Computed values

P6/mmm TaB2(10-11) on P213 CoSi(110) | r2SCAN+rVV10 | ideal work of separation 2.59 J m⁻² | shortest nearest-neighbour distance across the interface 1.98 Å | contact potential difference Φ(TaB<sub>2</sub>) − Φ(CoSi) -0.57 eV
Sr2Au (I4/mmm) | HSE | elastic tensor component C<sub>33</sub> 35.56 GPa | elastic tensor component C<sub>44</sub> 9.53 GPa | Poisson's ratio (Hill) 0.289 | polycrystalline longitudinal sound velocity 2.560 km/s | shear sound speed (polycrystalline) 1.394 km/s | Debye temperature derived from elastic moduli 139.3 K